compound & symmetry & method & states at the Fermi level [per eV per atom] \\
\hline
monoclinic Fe$_2$Rh$_3$ & C2/m, #12 & DFT-r2SCAN & 0.96 \\
monoclinic Li$_3$Mn$_2$TiSe$_6$ & C2/m, #12 & DFT-r2SCAN & 0.33 \\
orthorhombic ScCr$_6$Ge$_6$ & Amm2, #38 & DFT-r2SCAN & 0.29 \\
cubic ScMgCo$_4$ & F$\bar{4}$3m, #216 & DFT-r2SCAN & 1.03 \\
tetragonal Y$_2$RhPd & P4/mmm, #123 & DFT-r2SCAN & 0.59 \\
orthorhombic Ti$_4$VAl$_3$ & Pmma, #51 & DFT-r2SCAN & 0.50 \\
B2 europium sulfide & - & DFT-r2SCAN & 0.26 \\
tetragonal Sc$_2$Ga$_2$Al & P4/mbm, #127 & DFT-r2SCAN & 0.54 \\
La3Rh7Cu2 & R-3m & DFT-r2SCAN & 0.64 \\
Cr2N & P2/c & DFT-r2SCAN & 0.10 \\
Pd6Pt2Sb & Immm & DFT-r2SCAN & 1.00 \\
Sc2ZrPtO & P4/mmm & DFT-r2SCAN & 0.75 \\
tetragonal LaRu$_4$P$_3$ & P4/mmm, #123 & DFT-r2SCAN & 0.59 \\
tetragonal Nb$_2$Pd$_9$Sb & P4/mmm, #123 & DFT-r2SCAN & 0.47 \\
orthorhombic Sn$_2$GeSe$_3$ & Immm, #71 & r2SCAN+rVV10 & 0.017 \\
tetragonal Hf$_2$Mn$_2$Al & P4/mbm, #127 & DFT-r2SCAN & 0.63 \\
tetragonal Ni$_4$AuZn$_5$ & P4/mmm, #123 & DFT-r2SCAN & 0.32 \\
orthorhombic V$_{12}$ZnAl$_3$ & Pmmm, #47 & DFT-r2SCAN & 1.02 \\
tetragonal Ca$_2$RhCu$_3$Ga$_4$ & P$\bar{4}$m2, #115 & DFT-r2SCAN & 0.39 \\
La2MgCo5B2 & P4/mbm & DFT-r2SCAN & 0.29 \\
tetragonal ScCo$_2$P$_2$ & I4/mmm, #139 & DFT-r2SCAN & 0.33 \\
Zr4NbC4 & I4/m & DFT-r2SCAN & 0.48 \\
orthorhombic MgZrCu$_3$ & Cmcm, #63 & DFT-r2SCAN & 0.54 \\
orthorhombic TbRhSb & Pnma, #62 & DFT-r2SCAN & 0.47 \\